Computed values

When Ca₂Fe₂Cu (space group Immm) is calculated with DFT (r2SCAN) (remark: not the ground state), the unit cell volume (Z = 2) is 206.7 Å³.

We ran DFT (r2SCAN) on InNb₈O₁₄ (space group Pbam) and found that its unit cell volume (46 atoms) is 572.2 Å³.

When LaNiIn₃ (space group Pm3̄m) is calculated with DFT-PBE, the cell volume V (15 atoms) is 347.7 Å³ and the volume per atom is 23.18 Å³.

When NiAuSn₆ (space group C2/m) is calculated with MACE-MPA-0 (machine-learned potential), the cell volume V is 854.8 Å³ and the number of formula units Z is 4.

We ran PET-OMAD-S (machine-learned potential) on AlGa3SnSb2Te (space group Cm) and found that its unit-cell volume (16 atoms) is 465.3 Å³.

When ZrRhPdAg (space group Pmmm) is calculated with DFT-PBEsol, the volume of the unit cell is 63.54 Å³, the number of formula units Z is 1 and the volume per atom is 15.89 Å³.

When HfNb₂Si₂C₅ (space group R3m) is calculated with hybrid DFT (HSE06), the unit cell volume (hexagonal axes, 30 atoms) is 387.6 Å³.

We ran DFT-PBEsol on Zn₄S₃Se (space group P3m1) and found that its volume of the conventional unit cell is 160.1 Å³, its number of formula units Z is 1 and its volume per atom is 20.01 Å³.

We ran r²SCAN+rVV10 on Fr₂NaCmI₆ (space group Fm3̄m) and found that its cell volume is 1828 Å³ and its number of atoms in the cell is 40.

When LiPtGa (space group P63/mmc) is calculated with DFT (r2SCAN), the cell volume V is 87.12 Å³ and the number of formula units Z is 2.

We ran DFT (r2SCAN) on rock-salt boron phosphide and found that its volume of the unit cell (8 atoms) is 80.44 Å³.

When NaPb2 (space group P-3m1) is calculated with DFT-PBEsol, the unit-cell volume is 86.37 Å³ and the number of atoms in the cell is 3.

When anatase-type ZrO2 (space group I41/amd) is calculated with hybrid DFT (HSE06), the unit cell volume is 170.8 Å³, the number of atoms in the cell is 12 and the volume per atom is 14.23 Å³.

We ran r²SCAN+rVV10 on GeAs₄STe₆ (space group P3̄m1) and found that its unit cell volume (Z = 1) is 321.5 Å³.

When Pd₃Ru₃GeSi₂ (space group P6̄) is calculated with MACE-MPA-0 (machine-learned potential), the unit cell volume is 128.2 Å³, the number of formula units Z is 1 and the volume per atom is 14.25 Å³.

We ran SevenNet-l3i5 (machine-learned potential) on fcc gold and found that its volume of the unit cell (4 atoms) is 72.52 Å³.

We ran MACE-MPA-0 (machine-learned potential) on Ag2HgSiS3Se (space group Cm) and found that its unit cell volume (16 atoms) is 384.6 Å³.

We ran r²SCAN+rVV10 on Ca₄Ta₂O₉ (space group P6₃/m) and found that its unit cell volume is 411.3 Å³ and its number of formula units Z is 2.

We ran DFT-PBEsol on Nb5Se4 (space group I4/m) and found that its unit cell volume is 330.2 Å³, its number of formula units Z is 2 and its volume per atom is 18.34 Å³.

We ran SevenNet-0 (machine-learned potential) on TiTaC₂ (space group R3̄m) and found that its volume of the unit cell (hexagonal axes) is 257.6 Å³, its number of formula units Z is 6 and its volume per atom is 10.73 Å³.

When beryllium aluminum oxide (space group Pnma) is calculated with hybrid DFT (HSE06), the volume of the conventional unit cell (Z = 4) is 226.8 Å³.

We ran DFT (r2SCAN) on RbMg3ZnPAs2 (space group Pmm2) and found that its volume of the unit cell is 195.2 Å³ and its number of atoms in the cell is 8.

When NaSbO2 (space group C2/c) is calculated with DFT-PBEsol, the cell volume V (Z = 4) is 241.7 Å³.

When TaAlN (space group P4/nmm) is calculated with TPSS, the volume of the conventional unit cell is 78.76 Å³, the number of formula units Z is 2 and the volume per atom is 13.13 Å³.